First-principles data

Within Boltzmann equation in PET-MAD, on a structure that the potential relaxed and DFT didn't, BiMg₂RbTe (I4mm) (temperature: 300) is found to have a relative coherence contribution to the lattice thermal conductivity at room temperature (BTE, machine-learned potential) of 5 %, a τ_4ph⁻¹/τ_tot⁻¹ for heat-carrying phonons at room temperature (machine-learned potential, Boltzmann equation) of 22 % and a thermal-conductivity-weighted median phonon mean free path at room temperature from the BTE with a machine-learning interatomic potential of 11.1 nm.

Within Boltzmann equation in PET-MAD, on a structure that the potential relaxed and DFT didn't, Li2SrCu2N2 (I41/amd) (temperature: 300) is found to have a relative coherence contribution to the lattice thermal conductivity at room temperature (BTE, machine-learned potential) of 6 %, a τ_4ph⁻¹/τ_tot⁻¹ for heat-carrying phonons at room temperature (machine-learned potential, Boltzmann equation) of 9 % and a thermal-conductivity-weighted median phonon mean free path at room temperature from the BTE with a machine-learning interatomic potential of 17.2 nm.

Within Boltzmann equation in PET-MAD, on a structure that the potential relaxed and DFT didn't, TaRbP₂O₈ (R3̄) (temperature: 300) is found to have a relative coherence contribution to the lattice thermal conductivity at room temperature (BTE, machine-learned potential) of 14 %, a τ_4ph⁻¹/τ_tot⁻¹ for heat-carrying phonons at room temperature (machine-learned potential, Boltzmann equation) of 16 % and a thermal-conductivity-weighted median phonon mean free path at room temperature from the BTE with a machine-learning interatomic potential of 5.6 nm.

Within Boltzmann equation in PET-MAD, on a structure that the potential relaxed and DFT didn't, CuBS₂ (I4̄2d) (temperature: 300) is found to have a relative coherence contribution to the lattice thermal conductivity at room temperature (BTE, machine-learned potential) of 2 %, a τ_4ph⁻¹/τ_tot⁻¹ for heat-carrying phonons at room temperature (machine-learned potential, Boltzmann equation) of 9 % and a thermal-conductivity-weighted median phonon mean free path at room temperature from the BTE with a machine-learning interatomic potential of 165.2 nm.

CsSbO2 (C2/c) (temperature: 300) was studied in Boltzmann equation in PET-MAD, on a structure that the potential relaxed and DFT didn't, where its relative coherence contribution to the lattice thermal conductivity at room temperature (BTE, machine-learned potential) equals 8 %, its τ_4ph⁻¹/τ_tot⁻¹ for heat-carrying phonons at room temperature (machine-learned potential, Boltzmann equation) equals 20 % and its thermal-conductivity-weighted median phonon mean free path at room temperature from the BTE with a machine-learning interatomic potential equals 8.4 nm.

TiCu₂K₂Te₄ (C222) (temperature: 300) was studied in Boltzmann equation in PET-MAD, on a structure that the potential relaxed and DFT didn't, where its relative coherence contribution to the lattice thermal conductivity at room temperature (BTE, machine-learned potential) equals 8 %, its τ_4ph⁻¹/τ_tot⁻¹ for heat-carrying phonons at room temperature (machine-learned potential, Boltzmann equation) equals 14 % and its thermal-conductivity-weighted median phonon mean free path at room temperature from the BTE with a machine-learning interatomic potential equals 17.2 nm.

Within Boltzmann equation in PET-MAD, on a structure that the potential relaxed and DFT didn't, Nb₂CaO₄ (Pbcm) (temperature: 300) is found to have a relative coherence contribution to the lattice thermal conductivity at room temperature (BTE, machine-learned potential) of 2 %, a τ_4ph⁻¹/τ_tot⁻¹ for heat-carrying phonons at room temperature (machine-learned potential, Boltzmann equation) of 5 % and a thermal-conductivity-weighted median phonon mean free path at room temperature from the BTE with a machine-learning interatomic potential of 40.9 nm.

lutetium orthovanadate (LuVO₄) (I4₁/a) (temperature: 300) was studied in Boltzmann equation in PET-MAD, on a structure that the potential relaxed and DFT didn't, where its relative coherence contribution to the lattice thermal conductivity at room temperature (BTE, machine-learned potential) equals 7 %, its τ_4ph⁻¹/τ_tot⁻¹ for heat-carrying phonons at room temperature (machine-learned potential, Boltzmann equation) equals 4 % and its thermal-conductivity-weighted median phonon mean free path at room temperature from the BTE with a machine-learning interatomic potential equals 25.8 nm.

CuZn2GaS4 (Pmn21) (temperature: 300) was studied in Boltzmann equation in PET-MAD, on a structure that the potential relaxed and DFT didn't, where its relative coherence contribution to the lattice thermal conductivity at room temperature (BTE, machine-learned potential) equals 1 %, its τ_4ph⁻¹/τ_tot⁻¹ for heat-carrying phonons at room temperature (machine-learned potential, Boltzmann equation) equals 17 % and its thermal-conductivity-weighted median phonon mean free path at room temperature from the BTE with a machine-learning interatomic potential equals 202.9 nm.

Within Boltzmann equation in PET-MAD, on a structure that the potential relaxed and DFT didn't, RbSbTeO₆ (P312) (temperature: 300) is found to have a relative coherence contribution to the lattice thermal conductivity at room temperature (BTE, machine-learned potential) of 3 %, a τ_4ph⁻¹/τ_tot⁻¹ for heat-carrying phonons at room temperature (machine-learned potential, Boltzmann equation) of 9 % and a thermal-conductivity-weighted median phonon mean free path at room temperature from the BTE with a machine-learning interatomic potential of 17.5 nm.

CaTeS₃ (P2₁2₁2₁) (temperature: 300) was studied in Boltzmann equation in PET-MAD, on a structure that the potential relaxed and DFT didn't, where its relative coherence contribution to the lattice thermal conductivity at room temperature (BTE, machine-learned potential) equals 20 %, its τ_4ph⁻¹/τ_tot⁻¹ for heat-carrying phonons at room temperature (machine-learned potential, Boltzmann equation) equals 6 % and its thermal-conductivity-weighted median phonon mean free path at room temperature from the BTE with a machine-learning interatomic potential equals 9.7 nm.

Within Boltzmann equation in PET-OMAD, on a structure that the potential relaxed and DFT didn't, CsPdTlAs2 (Cmcm) (temperature: 300) is found to have a relative coherence contribution to the lattice thermal conductivity at room temperature (BTE, machine-learned potential) of 21 %, a τ_4ph⁻¹/τ_tot⁻¹ for heat-carrying phonons at room temperature (machine-learned potential, Boltzmann equation) of 23 % and a thermal-conductivity-weighted median phonon mean free path at room temperature from the BTE with a machine-learning interatomic potential of 5.6 nm.